Calculated properties

- MgZnSe2 [Cm]: r²SCAN+rVV10 elastic constant (C46) 7.1 GPa
- wurtzstannite Cu₂ZnSnS₄: r²SCAN elastic constant (C44) 27.3 GPa, elastic constant (C55) 25.3 GPa, elastic constant (C66) 29.4 GPa